BaZnGe [#187] was studied in r2SCAN meta-GGA, where its Q_LSP (−ε′/ε″) at 633 nm equals 0.15, its solar energy absorption of an opaque layer equals 55 %, its T_vis of a 10 nm film equals 45 %, its width of the photon-energy range with hyperbolic dispersion equals 0.00 eV and its absorptive part ε_2 of the interband dielectric function averaged from 800 to 2500 nm equals 15.
Li4CuAuSb2 [#115] was studied in r2SCAN meta-GGA, where its mean atomic volume equals 16.6 Å^3/atom.